Simulation summary

Formula & Symmetry & Functional & Result \\
\hline
Ca2Co12P7 & P-6 & r²SCAN & conventional cell volume 248.0 Å³; number of formula units Z 1; volume per atom 11.81 Å³ \\
RbIn₂AsF₆ & F-43m & r2SCAN+rVV10 & conventional cell volume 751.2 Å³; number of atoms in the cell 40; volume per atom 18.78 Å³ \\
Ag₂Ni₃Sn₂ & C2/m & MACE-MPA-0 (machine-learned potential) & conventional cell volume 247.6 Å³; number of formula units Z 2 \\
C15 ScIr₂ & Fd-3m & MS2 & conventional cell volume (Z = 8) 393.1 Å³ \\
Cd₇SeTe₆ & R-3m & GGA-PBE & conventional cell volume (hexagonal axes, 42 atoms) 1175 Å³; volume per atom 27.98 Å³ \\
PbSnAs₂ & R3m & GGA-PBE & conventional cell volume (hexagonal axes, Z = 3) 391.6 Å³ \\
Ag₄O₃ & I4₁/amd & MACE-MPA-0 (machine-learned potential) & conventional cell volume (28 atoms) 473.3 Å³ \\
Tl₃CdBr₂Cl₃ & C2/m & r2SCAN+rVV10 & conventional cell volume 1049 Å³; number of formula units Z 4; volume per atom 29.15 Å³ \\